Calculated properties

Calculations on stannite Cu$_2$ZnSiTe$_4$ [I$\bar{4}$2m, #121] with AMSET (on HSE06's bands) yield an electron mobility in the photodiode of 528.9 cm² V⁻¹ s⁻¹ and a μ$_p$ in the photodiode of 276.2 cm² V⁻¹ s⁻¹.